Computed values

| compound | symmetry | system | theory | result |
|---|---|---|---|---|
| manganese oxyhydroxide (MnO(OH)) | Pnma, No. 62 | - | r2SCAN+U | highest phonon frequency 3166 cm-1; highest longitudinal phonon frequency at gamma 3166 cm-1; mean phonon frequency 697 cm-1; Debye temperature of the mean phonon frequency 1336 K; widest phonon gap 1720 cm-1; zero point energy 129.5 meV/atom |
| PtRhFeNb | Pmmm, No. 47 | - | r²SCAN | site moments (Nb) -0.60 μB; site moments (Fe) 2.74 μB; site moments (Rh) 0.10 μB; site moments (Pt) 0.05 μB |
| Al$_2$MgSi$_2$ | P-3m1, No. 164 | - | r²SCAN | formation energy -0.02 eV per atom |
| Sn$_2$RuSc$_2$ | C2/m, No. 12 | - | r²SCAN | resistivity times mean free path along worst axis 53.0 ×10⁻¹⁶ Ω m² |
| Al$_4$PdRh$_3$ | P4/mmm, No. 123 | - | r²SCAN | permittivity at 633 nm (ε1) -4.0; permittivity at 633 nm (ε2) 11 |
| RbGaPo2 | I4/mcm | - | r2SCAN+rVV10 | electron effective mass 0.27 electron masses |
| MnCo2ZnC | P4/mmm | - | r²SCAN | interband ε2 (3 eV) 11; interband ε2 (5 eV) 8.3 |
| (100)-oriented Pt$_2$CoHf surface | I4/mmm, No. 139 | 7.8 Å thick film | PBEsol+DMFT | largest lasting moment of a d shell in the paramagnet 1.815 μB; largest instantaneous moment of a d shell 1.950 μB |
| CdAgCuSiSe$_2$Te$_2$ | Ama2, No. 40 | - | r²SCAN | calculated band gap 0.51 eV |
| FeMnZr$_2$ | Fm-3m, No. 225 | - | r2SCAN+SOC | orbital moments (spins along a, Zr) -0.018 μB; orbital moments (spins along a, Mn) -0.009 μB; orbital moments (spins along a, Fe) 0.047 μB |
| TlLiTe$_2$ | I-42d, No. 122 | - | r2SCAN+rVV10 | energy above hull 67 meV/atom; cohesive energy 2.76 eV/atom; density 5.76 g/cm³; formation energy with spin-orbit coupling -0.515 eV/atom |
| WTlNaS$_4$ | P2$_1$/m, No. 11 | - | HSE | calculated least direct gap 2.67 eV; calculated band gap with spin-orbit coupling 2.60 eV; calculated least direct gap with spin-orbit coupling 2.66 eV |